Calculated properties

zinc-blende Si0.5Ge0.5, O-C pair (O(i)–C(Si)), chemically ordered alloy | DFT-HSE06 (remark: C_Si–O_i(0) can rearrange into a lower defect) | net spin magnetic moment ms at defect charge 0: 0 Bohr magnetons
zircon (ZrSiO4), La-F pair (La(Zr)–F(O)) | DFT-HSE06 | net spin magnetic moment ms at defect charge +1: 1 Bohr magnetons | net spin magnetic moment ms at defect charge 0: 0 Bohr magnetons
zinc-blende cadmium telluride [No. 216], P-Ag pair (P(Te)–Ag(Cd)) | DFT-HSE06 | net spin magnetic moment ms at defect charge +2: 0 Bohr magnetons | net spin magnetic moment ms at defect charge -1: 1 Bohr magnetons | net spin magnetic moment ms at defect charge -2: 0 Bohr magnetons
hafnon (hafnium silicate), vacancy on the Si sublattice (V(Si)) | DFT-HSE06 (remark: v_Si(-4) may not be converged; v_Si can rearrange into a lower defect) | net spin magnetic moment ms at defect charge -4: 0 Bohr magnetons